We ran r²SCAN on MgGaF5 in #15 and found that its volume of the unit cell (Z = 4) is 330.4 Å³.